Computed values

PdAgZnAl (#129) by DFT (PBEsol) (remark: doubtful) → energy relative to the F-43m order -14.46 meV/atom
FeCoSn4 (#97) by PBEsol+SOC → net moment 0.34 μB per atom
ThNBr (001) surface (#129) by the study of adsorption in HSE06 (starting from r2SCAN+rVV10's structures) → adsorption energy of H by HSE06 2.22 eV
Lu4Au3Li (P4/mmm) by HSE06 hybrid DFT → density of states within about 0.2 eV of the Fermi level 0.453 states/eV per atom, shear modulus (Hill average) 34.04 GPa, Young's modulus (Hill average) 86.36 GPa, elastic constant C11 104.5 GPa, elastic constant C12 50.35 GPa, elastic constant C13 41.15 GPa
Ag2TiWO6 (#146) by HSE06 hybrid DFT → volume 13.1 Å³ per atom
SrNi(SeO4)2 (R-3) by r2SCAN+U → mean on site force constant (Sr) 50 N/m, mean on site force constant (Ni) 186 N/m, mean on site force constant (Se) 941 N/m, mean on site force constant (O) 265 N/m
Ca2Ag2Ga (#71) by r2SCAN meta-GGA → field gradient Vzz (Ga) 2.35 ×10²¹ V/m², field gradient's asymmetry (Ga) 0.27, quadrupole coupling size (Ga) 9.72 MHz, highest NQR line (Ga) 4.92 MHz
NbNiCu (#107) by AM05+SOC → density of states within about 0.2 eV of the Fermi level 0.525 states/eV per atom
Ti4WAu3 (#123) by r2SCAN meta-GGA → unscreened plasma energy of free electrons 4.09 eV, least unscreened plasma energy over polarisations 2.89 eV, lowest plasmon 12.80 eV, sunlight absorbed by an opaque piece 42 %, daylight through a 10 nm film 24 %, width of hyperbolic range 0.00 eV
Ca3MgSn12 (#123) by r2SCAN meta-GGA → mean interband ε2 from 800 to 2500 nm 106
BaHgGa2Cl8 (#148) by r2SCAN+rVV10 → energy above hull 74 meV/atom, cohesive energy 3.26 eV/atom, density 3.58 g/cm³, formation energy with spin-orbit coupling -1.627 eV/atom
SrZn(SeO4)2 (#148), hole-type charge carriers by HSE06 with spin–orbit coupling (remark: The holes are so heavy that they may hop rather than move in bands, which the calculation assumes) → highest power factor over relaxation time (300 K) 25 ×10¹⁰ W/(m K² s), highest power factor over relaxation time (600 K) 30 ×10¹⁰ W/(m K² s), highest power factor over relaxation time (900 K) 29 ×10¹⁰ W/(m K² s)
ZnTe (#181) by GW (G₀W₀@r2SCAN) → calculated band gap 1.56 eV [lab value: ZnTe (cubic, F-43m): band gap 2.26 eV (300 K)]
RaI2Br2 (#1) by MS2 (remark: doubtful: it includes the strain energy of another functional's geometry) → energy of mixing from RaI4 and RaBr4 in the P-1 structure -10.04 meV/atom
Ba2S3 (#109), T/K = 300 by r2SCAN+rVV10 → cubic forces at classical thermal displacements percent of harmonic 21, four phonon percent of heat carrying phonons scattering 22, tunnelling percent of conductivity 19
V2OF5 (P1), at 600 K by r2SCAN+U → cubic forces at classical thermal displacements percent of harmonic 28, four phonon percent of heat carrying phonons scattering 17, tunnelling percent of conductivity 21
La2CuS4 (#14) by r2SCAN meta-GGA → electron mass (along b) 1.9 m_e, electron mass (at 19° from a) 2.8 m_e, electron mass (at 19° from the normal to the ab plane) 9.2 m_e
MgZn3Ag2F10 (Cm) by DFT (PBEsol) → static permittivity 8.1
trigonal GeO2(10-10) on top of single-layer MoS2 by r2SCAN+rVV10 (remark: an idealized interface; this method failed its lab check) → inverse interface capacitance with relaxed ions 7.8 m²/F, added equivalent oxide thickness with relaxed ions 2.7 Å
MgHf(SO4)3 (R3c) by r2SCAN meta-GGA → electron density of states mass 9.2 m_e, effective density of conduction states at 300 K 7e+20 per cm³, distance to the next conduction band 0.00 eV, hole mass 8.4 m_e, hole density of states mass 5.5 m_e, effective density of valence states at 300 K 3.2e+20 per cm³
Li6Au5Zn (#12) by r2SCAN meta-GGA → mean Bader basin volume (Li) 3.3 Å³, mean Bader basin volume (Au) 27.7 Å³, mean Bader basin volume (Zn) 19.9 Å³
Ba2Pd6InP (R-3m) by r2SCAN meta-GGA → electrons per atom (filled shells, In 5p) 2.3, band centre from the Fermi level (filled shells, In 5p) -2.28 eV, electrons per atom (filled shells, P 3p) 3.8, band centre from the Fermi level (filled shells, P 3p) -4.02 eV
C8H14CuO12 (#4) by r2SCAN+rVV10 → elastic constant (C44) 7.1 GPa, elastic constant (C55) 4.6 GPa, elastic constant (C66) 8.8 GPa, elastic constant (C15) 4.0 GPa, elastic constant (C25) 1.9 GPa, elastic constant (C35) -0.1 GPa
DyAsO4 (I41/amd) by r2SCAN meta-GGA → bulk modulus 146 GPa